Computed values

Q: What does rev-vdW-DF2 give for PdNi2ZnCd2 [I4mm] (remark: doubtful: it includes the strain energy of another functional's geometry)?
A: The ΔH_mix relative to PdNi2Zn3 (P4/mmm) and PdNi2Cd3 (P4/mmm) is 29.71 meV/atom.